Simulation summary

- orthorhombic TaCuGa (Amm2, No. 38): DFT-r2SCAN plasma frequency 2.55 eV, rms Fermi velocity 3.23 ×10⁵ m/s, resistivity times mean free path 26.9 ×10⁻¹⁶ Ω m², lowest plasma frequency 2.05 eV, highest plasma frequency 3.31 eV, resistivity times mean free path along best axis 17.7 ×10⁻¹⁶ Ω m²
- tetragonal BaMg2Tl2 (I4/mmm, No. 139): DFT-r2SCAN plasma frequency 4.46 eV, rms Fermi velocity 7.29 ×10⁵ m/s, resistivity times mean free path 18.7 ×10⁻¹⁶ Ω m², lowest plasma frequency 4.30 eV, highest plasma frequency 4.76 eV, resistivity times mean free path along best axis 17.8 ×10⁻¹⁶ Ω m²
- La4GeTe3 (I4/mmm): r²SCAN+rVV10 plasma frequency 3.47 eV, rms Fermi velocity 5.86 ×10⁵ m/s, resistivity times mean free path 24.7 ×10⁻¹⁶ Ω m², lowest plasma frequency 3.18 eV, highest plasma frequency 3.60 eV, resistivity times mean free path along best axis 23.0 ×10⁻¹⁶ Ω m²
- Y5CoAg2 (Pbam): DFT-r2SCAN plasma frequency 2.03 eV, rms Fermi velocity 2.24 ×10⁵ m/s, resistivity times mean free path 29.2 ×10⁻¹⁶ Ω m², lowest plasma frequency 1.41 eV, highest plasma frequency 2.83 eV, resistivity times mean free path along best axis 16.1 ×10⁻¹⁶ Ω m²
- hexagonal Ti4GaC2Bi (P-6m2, No. 187): DFT-r2SCAN plasma frequency 3.99 eV, rms Fermi velocity 4.91 ×10⁵ m/s, resistivity times mean free path 16.1 ×10⁻¹⁶ Ω m², lowest plasma frequency 1.63 eV, highest plasma frequency 4.75 eV, resistivity times mean free path along best axis 11.6 ×10⁻¹⁶ Ω m²
- trigonal Ba2RhC2 (P-3m1, No. 164): DFT-r2SCAN plasma frequency 3.22 eV, rms Fermi velocity 3.29 ×10⁵ m/s, resistivity times mean free path 18.0 ×10⁻¹⁶ Ω m², lowest plasma frequency 2.28 eV, highest plasma frequency 4.55 eV, resistivity times mean free path along best axis 10.3 ×10⁻¹⁶ Ω m²
- hexagonal YMg14Zr (P-6m2, No. 187): DFT-r2SCAN plasma frequency 3.58 eV, rms Fermi velocity 4.44 ×10⁵ m/s, resistivity times mean free path 18.9 ×10⁻¹⁶ Ω m², lowest plasma frequency 3.11 eV, highest plasma frequency 3.79 eV, resistivity times mean free path along best axis 17.4 ×10⁻¹⁶ Ω m²
- Ca2Mg3Si4 (C2/m): DFT-r2SCAN plasma frequency 2.24 eV, rms Fermi velocity 3.83 ×10⁵ m/s, resistivity times mean free path 41.3 ×10⁻¹⁶ Ω m², lowest plasma frequency 1.20 eV, highest plasma frequency 2.73 eV, resistivity times mean free path along best axis 30.2 ×10⁻¹⁶ Ω m²
- tetragonal ScCu5Ga2 (P4/mmm, No. 123): DFT-r2SCAN plasma frequency 4.97 eV, rms Fermi velocity 6.90 ×10⁵ m/s, resistivity times mean free path 14.7 ×10⁻¹⁶ Ω m², lowest plasma frequency 4.40 eV, highest plasma frequency 5.23 eV, resistivity times mean free path along best axis 13.8 ×10⁻¹⁶ Ω m²
- monoclinic CeNbO4I (C2/m, No. 12): DFT-r2SCAN plasma frequency 1.84 eV, rms Fermi velocity 1.79 ×10⁵ m/s, resistivity times mean free path 65.7 ×10⁻¹⁶ Ω m², lowest plasma frequency 0.14 eV, highest plasma frequency 3.14 eV, resistivity times mean free path along best axis 31.5 ×10⁻¹⁶ Ω m²
- CaNi2CuGa4 (R-3m): DFT-r2SCAN plasma frequency 5.76 eV, rms Fermi velocity 7.24 ×10⁵ m/s, resistivity times mean free path 11.3 ×10⁻¹⁶ Ω m², lowest plasma frequency 3.14 eV, highest plasma frequency 6.69 eV, resistivity times mean free path along best axis 8.65 ×10⁻¹⁶ Ω m²
- Sr2PtSbN (P4/mmm): r²SCAN+rVV10 plasma frequency 4.80 eV, rms Fermi velocity 9.02 ×10⁵ m/s, resistivity times mean free path 19.4 ×10⁻¹⁶ Ω m², lowest plasma frequency 1.28 eV, highest plasma frequency 8.11 eV, resistivity times mean free path along best axis 6.92 ×10⁻¹⁶ Ω m²
- tetragonal Y2NiRhB2N2 (P-4m2, No. 115): DFT-r2SCAN plasma frequency 4.29 eV, rms Fermi velocity 5.04 ×10⁵ m/s, resistivity times mean free path 14.6 ×10⁻¹⁶ Ω m², lowest plasma frequency 4.03 eV, highest plasma frequency 4.78 eV, resistivity times mean free path along best axis 13.6 ×10⁻¹⁶ Ω m²
- Mn2Ga2Ge (C2/m): DFT-r2SCAN plasma frequency 3.18 eV, rms Fermi velocity 4.23 ×10⁵ m/s, resistivity times mean free path 21.6 ×10⁻¹⁶ Ω m², lowest plasma frequency 2.51 eV, highest plasma frequency 3.84 eV, resistivity times mean free path along best axis 14.5 ×10⁻¹⁶ Ω m²
- cubic Li2ZnSn (Fm-3m, No. 225): DFT-r2SCAN plasma frequency 7.14 eV, rms Fermi velocity 10.9 ×10⁵ m/s, resistivity times mean free path 10.8 ×10⁻¹⁶ Ω m²
- tetragonal Rb2PaO4 (I4/mmm, No. 139): DFT-r2SCAN plasma frequency 1.11 eV, rms Fermi velocity 2.04 ×10⁵ m/s, resistivity times mean free path 87.9 ×10⁻¹⁶ Ω m², lowest plasma frequency 0.13 eV, highest plasma frequency 1.36 eV, resistivity times mean free path along best axis 58.9 ×10⁻¹⁶ Ω m²